CoTe6O13 (No. 148) | r2SCAN+U | magnetic moment per formula unit 0.00 μB
V3Al (No. 223) | DFT (r2SCAN) (remark: other calculations of this phase find no net moment) | magnetic moment per formula unit 1.73 μB
UWB4 (No. 65) | HSE03 (remark: doubtful; other calculations of this phase find no net moment) | magnetic moment per formula unit 1.66 μB
AgNb2Se4 (Pmc21) | r2SCAN+rVV10 | magnetic moment per formula unit 0.00 μB
VCo2NiSi2 (Pmc21) | DFT-PBEsol (remark: another spin order may be lower) | magnetic moment per formula unit 1.72 μB
KCdVF7 (No. 63) | DFT (r2SCAN) (remark: another spin order may be lower) | magnetic moment per formula unit 1.0 μB
Dy2TeS2 (No. 164) | DFT (r2SCAN) (remark: 4f moments left out) | magnetic moment per formula unit 0.00 μB
LaAgV2O6 (No. 123) | SCAN (remark: another spin order may be lower) | magnetic moment per formula unit 2.0 μB
strontium manganese trioxide (SrMnO3) (No. 221) | DFT-PBEsol (remark: not the ground state) | magnetic moment per formula unit 3.0 μB
CeOs4P12 (No. 204) | DFT-PBE | magnetic moment per formula unit 0.00 μB
U2Pt2In (No. 127) | rev-vdW-DF2+SOC (remark: not the ground state) | magnetic moment per formula unit 2.57 μB
Ba3Cr2S6 (No. 139) | DFT-PBEsol (remark: another spin order may be lower) | magnetic moment per formula unit 6.00 μB
SrCuBi (No. 194) | DFT (r2SCAN) | magnetic moment per formula unit 0.00 μB
Cd4MnTe4Se (No. 82) | r2SCAN+rVV10 | magnetic moment per formula unit 0.00 μB
SrRu2Sb2 (I4/mmm) | DFT (r2SCAN) | magnetic moment per formula unit 0.00 μB
Ba2HfMnO6 (P4/mmm) | DFT-PBEsol (remark: not the ground state) | magnetic moment per formula unit 3.05 μB
HgTa2PS2 (No. 187) | DFT (r2SCAN) | magnetic moment per formula unit 0.00 μB
Ti3VSe3Te5 (P3m1) | hybrid DFT (HSE06) (remark: another spin order may be lower) | magnetic moment per formula unit 1.02 μB
LiCa3FeO6 (No. 167) | DFT (r2SCAN) | magnetic moment per formula unit 0.00 μB
AuI2Br (No. 2) | r2SCAN+D4 | magnetic moment per formula unit 0.00 μB
YPtTiTe5 (No. 143) | r2SCAN+rVV10 | magnetic moment per formula unit 0.00 μB
G-phase Ta6Co16Ge7 | DFT (r2SCAN) | magnetic moment per formula unit 0.00 μB
NiRuSe4 (No. 14) | DFT-PBEsol | magnetic moment per formula unit 0.00 μB
BaMn3Co8Ge3As2 (No. 123) | DFT (r2SCAN) (remark: the magnetic order is undecided) | magnetic moment per formula unit 0.00 μB
U4Os7Si6 (No. 229) | DFT (r2SCAN) | magnetic moment per formula unit 0.00 μB
antifluorite disodium telluride | DFT-PBE | magnetic moment per formula unit 0.00 μB
U6Co (No. 140) | DFT (r2SCAN) | magnetic moment per formula unit 1.7 μB
Mn2Ti3AlS8 (No. 166) | hybrid DFT (HSE06) (remark: another spin order may be lower) | magnetic moment per formula unit 7.0 μB
KAuO (No. 139) | DFT (r2SCAN) | magnetic moment per formula unit 0.00 μB
LuMnCoSi2 (No. 129) | DFT (r2SCAN) (remark: the magnetic order is undecided) | magnetic moment per formula unit 2.10 μB
CsFe2SiAs (No. 107) | DFT-PBEsol (remark: another spin order may be lower) | magnetic moment per formula unit 2.35 μB
praseodymium oxide iodide (PrOI) (No. 129) | optB86b-vdW (remark: 4f moments left out) | magnetic moment per formula unit 0.00 μB